Simulation summary

Crystal, Symmetry, Theory, Unit cell volume [Å³], Number of atoms in the cell
monoclinic Tl₂PaBr₄F₂, #12, r2SCAN+rVV10, 513.5, 18